DFT results

Li$_{4}$TeO$_{5}$ (space group I4/m, tetragonal) by r2SCANh => magnetic moment per formula unit 0.00 μB